Simulation summary

TiSe₂Cl₂ [P-1] by PET-OMAD-S+D3(BJ) (machine-learned potential) -> unit-cell volume (10 atoms) 209.2 Å³
CsCl-type TmAu [Pm-3m] by PET-OMat (a learned potential that was trained on PBE), at its own relaxed structure and not DFT's -> unit-cell volume (2 atoms) 44.82 Å³
MgSc₃Pt₂ [P4/mmm] by r²SCAN -> unit-cell volume 115.6 Å³, number of atoms in the cell 6, volume per atom 19.27 Å³
Ta₃Mo₂ [I4/mmm] by EAM (force field) -> unit-cell volume 169.8 Å³, number of atoms in the cell 10